r2SCAN+rVV10 predicts that Pu₃Rb₃Se₈Tl (R3̄m) has a thallium site moment of 0.03 μB and a plutonium site moment of 4.57 μB.

r2SCAN+U+rVV10 predicts that Bi₂Cl₈Mn (C2/m) has a manganese site moment of 4.48 μB.

DFT (r2SCAN) gives Fe₄Ni₁₅Pt (P4/mmm) a platinum site moment of 0.24 μB.

r2SCAN+U predicts that CrNaO₈S₂ (P3̄) has a chromium site moment of 2.44 μB.